First-principles data

Sn$_2$CuNi$_4$Sb (I4/mmm) by DFT (PBEsol) => volume of the unit cell 258.0 Å³, number of formula units Z 2, volume per atom 16.12 Å³
Sc3SbIn2F14 (Imm2) by DFT (PBEsol) => volume of the unit cell (40 atoms) 599.3 Å³, volume per atom 14.98 Å³
CdYCsTe$_3$ (Cmcm) by r2SCAN+rVV10 => cell volume V (24 atoms) 886.8 Å³
Sr2PdO3 (Immm) by DFT (PBE) => cell volume 186.3 Å³, number of atoms in the cell 12, volume per atom 15.53 Å³
Cs2NaInF6 (Fm-3m) by CHGNet 0.3.0 (machine-learned potential) => cell volume V (40 atoms) 744.6 Å³, volume per atom 18.62 Å³
ordered NiGa$_{0.5}$Al$_{0.5}$ (P6$_3$/mmc) by vdW-DF2 => volume of the conventional unit cell 112.1 Å³, number of atoms in the cell 8
Hg$_2$Cd$_2$Se$_3$Te (Pm) by MACE-MPA-0 (machine-learned potential) => conventional cell volume 257.2 Å³, number of formula units Z 1, volume per atom 32.16 Å³
Cd$_4$Sn$_2$SeTe$_5$ (P3m1) by PET-MAD-S 1.6 (machine-learned potential) => conventional cell volume 344.1 Å³, number of formula units Z 1